Calculated properties

Calculations on F-43m CdTe(110) covered by Fd-3m TiW(110) [bcc (110)] with r2SCAN+rVV10 yield a shortest distance across of 2.75 Å and an interface dipole of 0.71 eV.
Calculations on Pm-3m LaMg(110) on Fd-3m Si(110) with r2SCAN+rVV10 yield a shortest distance across of 2.76 Å and an interface dipole of -1.50 eV.
Calculations on P43212 ZnP2(001) covered by P3221 SiO2(01-11) with r2SCAN+rVV10 yield a shortest distance across of 1.63 Å.
With r2SCAN+rVV10, we obtain for R-3m KLaTe2(10-14) covered by Fm-3m Ag(111) a shortest distance across of 2.95 Å and an interface dipole of 1.30 eV.